Computed values

formula, space group, case, method, mobility of electrons in the photodiode [cm²/(V s)], mobility of holes in the photodiode [cm²/(V s)]
PtLaBr, P-3m1, "wavelength: 530, thickness: 600, diameter: 10, bias: 0.5, gap: HSE06, bands: hse06", AMSET (on HSE06's bands), 1.7, 1.9
GaLaTe2, P2_1/m, -, AMSET (on HSE06's bands), 55.1, 115.4
SnRhS, P2_1/c, -, AMSET (on HSE06's bands), 24.4, 310.2
ScCuBaSe3, Cmcm, -, AMSET (on r²SCAN's bands), 19.5, 26.2